Computed values

| compound | space group | method | result |
|---|---|---|---|
| LaRu2GeN | Cmcm | r2SCAN | energy above hull 16 meV/atom; cohesive energy 5.75 eV/atom; states at Fermi level 0.46 per eV per atom; unenhanced Sommerfeld coefficient 5.40 mJ/(mol K²); density 8.72 g/cm³ |
| Ni8ZnZr3 | R3m | r2SCAN | energy above hull 24 meV/atom; cohesive energy 5.06 eV/atom; states at Fermi level 0.63 per eV per atom; unenhanced Sommerfeld coefficient 17.8 mJ/(mol K²); density 8.47 g/cm³ |
| SrMg2Pt3 | P6/mmm | r2SCAN | energy above hull 77 meV/atom; cohesive energy 4.54 eV/atom; states at Fermi level 0.41 per eV per atom; unenhanced Sommerfeld coefficient 5.76 mJ/(mol K²); density 10.29 g/cm³; formation energy with spin-orbit coupling -0.801 eV/atom |
| C2LaMn2 | I4/mmm | r2SCAN | energy above hull 62 meV/atom; cohesive energy 5.31 eV/atom; states at Fermi level 0.47 per eV per atom; unenhanced Sommerfeld coefficient 5.55 mJ/(mol K²); density 6.99 g/cm³ |
| CuErP2 | Pnma | r2SCAN | energy above hull 12 meV/atom; states at Fermi level 0.12 per eV per atom; unenhanced Sommerfeld coefficient 1.16 mJ/(mol K²); density 7.34 g/cm³ |
| FeMn3Ta4 | Pmmm | r2SCAN | energy above hull 27 meV/atom; cohesive energy 5.87 eV/atom; states at Fermi level 0.48 per eV per atom; unenhanced Sommerfeld coefficient 9.12 mJ/(mol K²); density 13.86 g/cm³; formation energy with spin-orbit coupling -0.110 eV/atom |
| CSi3Ti5 | P63/mcm | r2SCAN | energy above hull 0.0 meV/atom; cohesive energy 5.88 eV/atom; states at Fermi level 0.57 per eV per atom; unenhanced Sommerfeld coefficient 11.97 mJ/(mol K²); density 4.50 g/cm³ |
| ordered Mg7In0.5Ga0.5 | P4/mmm | r2SCAN | energy above hull 26 meV/atom; cohesive energy 1.86 eV/atom; states at Fermi level 0.40 per eV per atom; unenhanced Sommerfeld coefficient 7.60 mJ/(mol K²); density 2.48 g/cm³ |
| MgAg2Zn4 | Cm | r2SCAN | energy above hull 64 meV/atom; cohesive energy 1.95 eV/atom; states at Fermi level 0.23 per eV per atom; unenhanced Sommerfeld coefficient 3.85 mJ/(mol K²); density 7.45 g/cm³ |
| InMg2Ru2 | Cmmm | r2SCAN | energy above hull 90 meV/atom; cohesive energy 3.75 eV/atom; states at Fermi level 0.35 per eV per atom; unenhanced Sommerfeld coefficient 4.10 mJ/(mol K²); density 6.66 g/cm³ |
| Ca5Sn2Bi6 | Pbam | r2SCAN+rVV10 | energy above hull 9 meV/atom; cohesive energy 3.28 eV/atom; states at Fermi level 0.02 per eV per atom; unenhanced Sommerfeld coefficient 0.7 mJ/(mol K²); density 6.71 g/cm³; formation energy with spin-orbit coupling -0.707 eV/atom |
| ordered TiFeIrIn0.5Ga0.5 | P-4m2 | r2SCAN | energy above hull 97 meV/atom; cohesive energy 5.25 eV/atom; states at Fermi level 0.34 per eV per atom; unenhanced Sommerfeld coefficient 3.24 mJ/(mol K²); density 11.03 g/cm³; formation energy with spin-orbit coupling -0.470 eV/atom |